First-principles data

| compound | symmetry | method | result |
|---|---|---|---|
| Mn(CO3)(O2) | P1 | r2SCAN+U+rVV10 | average Bader charge of Mn 1.65 e; average Bader charge of C 2.35 e; average Bader charge of O -0.80 e |
| Fe5NiIr4 | P4/mmm | r²SCAN | average Bader charge of Fe 0.73 e; average Bader charge of Ni -0.40 e; average Bader charge of Ir -0.82 e |
| BaCuPd2F8 | P-1 | r2SCAN+U | average Bader charge of Ba 1.75 e; average Bader charge of Cu 1.46 e; average Bader charge of Pd 1.15 e; average Bader charge of F -0.69 e |
| FeCoP6 | C2/m | r²SCAN | average Bader charge of Fe 0.43 e; average Bader charge of Co 0.20 e; average Bader charge of P -0.11 e |
| CsMn2O4 | Pmmn | r2SCAN+U | average Bader charge of Cs 0.88 e; average Bader charge of Mn 1.90 e; average Bader charge of O -1.17 e |
| CaAg11Zn | C2/m | r²SCAN | average Bader charge of Ca 1.47 e; average Bader charge of Ag -0.16 e; average Bader charge of Zn 0.25 e |
| Ba3Au3In8 | C2/m | r²SCAN | average Bader charge of Ba 1.20 e; average Bader charge of Au -1.10 e; average Bader charge of In -0.04 e |
| GaICl | C2/m | r2SCAN+rVV10 | average Bader charge of Ga 0.91 e; average Bader charge of I -0.32 e; average Bader charge of Cl -0.59 e |
| Li2CuPtO4 | P2/m | r2SCAN+U | average Bader charge of Li 0.91 e; average Bader charge of Cu 1.14 e; average Bader charge of Pt 1.55 e; average Bader charge of O -1.13 e |
| Na3Ca2ZrO6 | C2/m | r²SCAN | average Bader charge of Na 0.86 e; average Bader charge of Ca 1.53 e; average Bader charge of Zr 2.58 e; average Bader charge of O -1.37 e |
| RbTa(PO4)2 | C2/m | r²SCAN | average Bader charge of Rb 0.92 e; average Bader charge of Ta 3.16 e; average Bader charge of P 3.89 e; average Bader charge of O -1.48 e |
| CaHo2S4 | Pnma | r²SCAN | average Bader charge of Ca 1.55 e; average Bader charge of Ho 1.98 e; average Bader charge of S -1.38 e |
| GaTeF | Pm | r2SCAN+rVV10 | average Bader charge of Ga 1.08 e; average Bader charge of Te -0.31 e; average Bader charge of F -0.77 e |
| Hf4ZnC2P | P-6m2 | r²SCAN | average Bader charge of Hf 1.78 e; average Bader charge of Zn -1.10 e; average Bader charge of C -2.22 e; average Bader charge of P -1.59 e |
| Fr2Th(AsO4)2 | I41/amd | r²SCAN | average Bader charge of Fr 0.91 e; average Bader charge of Th 2.91 e; average Bader charge of As 2.80 e; average Bader charge of O -1.29 e |
| K2CmCl5 | Pnma | r2SCAN+rVV10 | average Bader charge of K 0.86 e; mean net atomic charge of curium from Bader analysis 2.06 e; average Bader charge of Cl -0.76 e |